GGA-PBEsol gives the Cs-Li-Bi compound Cs3Li3Bi2 (R-3m, no. 166) a wavenumber of the lowest-lying optical phonon at the Brillouin zone centre (negative if imaginary) of 31.38 cm^-1.

MACE-MPA-0 (machine-learned potential) gives the V-Sn compound V2Sn (I4/mmm, no. 139) (pressure: 3 GPa) a wavenumber of the lowest-lying optical phonon at the Brillouin zone centre (negative if imaginary) of 164.0 cm^-1.

GGA-PBEsol gives AlGa3P2Sb2 (C2) (-2% biaxial strain in the (100) plane) a wavenumber of the lowest-lying optical phonon at the Brillouin zone centre (negative if imaginary) of 65.88 cm^-1.

HSE12 gives Ge7C (Amm2) a wavenumber of the lowest-lying optical phonon at the Brillouin zone centre (negative if imaginary) of 59.85 cm^-1.

SG4 predicts that AuCd-type PtNb (uniaxially strained by -1.6% along [001]) has a wavenumber of the lowest-lying optical phonon at the Brillouin zone centre (negative if imaginary) of 86.66 cm^-1.

rVV10 predicts that Mo4S2Se5Te (P3m1, no. 156) (at the lattice parameters of Ti4S2Se5Te) has a wavenumber of the lowest-lying optical phonon at the Brillouin zone centre (negative if imaginary) of 19.46 cm^-1.

HSE predicts that VCoGe (P63/mmc) has a wavenumber of the lowest-lying optical phonon at the Brillouin zone centre (negative if imaginary) of 70.62 cm^-1.

HSE gives ZnAg2SiS2Se2 (C2, no. 5) a wavenumber of the lowest-lying optical phonon at the Brillouin zone centre (negative if imaginary) of 47.61 cm^-1.

GGA-PBEsol gives AlB4P3As2 (R3m, no. 160) (pressure: 3 GPa) a wavenumber of the lowest-lying optical phonon at the Brillouin zone centre (negative if imaginary) of 79.99 cm^-1.

AIREBO (force field) predicts that cubic diamond (carbon) (under +2.25% shear between [001] and [110]) has a wavenumber of the lowest-lying optical phonon at the Brillouin zone centre (negative if imaginary) of 1604 cm^-1.

r²SCAN gives the calcium cobalt carbide Ca3CoC4 (C2/m, no. 12) a wavenumber of the lowest-lying optical phonon at the Brillouin zone centre (negative if imaginary) of 83.33 cm^-1.

r²SCAN predicts that Sc2YLi3S3Te3 (P31m, no. 157) (-1.6% equibiaxial strain in (10-10)) has a wavenumber of the lowest-lying optical phonon at the Brillouin zone centre (negative if imaginary) of 66.61 cm^-1.

GGA-PBEsol gives Ba4SnSiO8 (Pm) a wavenumber of the lowest-lying optical phonon at the Brillouin zone centre (negative if imaginary) of -41.98 cm^-1, a mean high-frequency relative permittivity of 3.575 and a zero-frequency electronic refractive index (directional average) of 1.891.

GGA-PBEsol gives hexagonal gallium sesquisulfide (+1% equibiaxial strain in (11-20)) a wavenumber of the lowest-lying optical phonon at the Brillouin zone centre (negative if imaginary) of 41.85 cm^-1, a mean high-frequency relative permittivity of 6.233 and a zero-frequency electronic refractive index (directional average) of 2.497. In experiments on unstrained Ga2S3 (γ, F-43m), the electronic permittivity is 5.8 (298 K, infrared reflectivity).

optB88-vdW predicts that the Au-Zn compound Au3Zn (P-6m2, no. 187) has a wavenumber of the lowest-lying optical phonon at the Brillouin zone centre (negative if imaginary) of 48.73 cm^-1.

SevenNet-0 (machine-learned potential) gives VN (P-62m) (on the lattice of TiN) a wavenumber of the lowest-lying optical phonon at the Brillouin zone centre (negative if imaginary) of -147.6 cm^-1.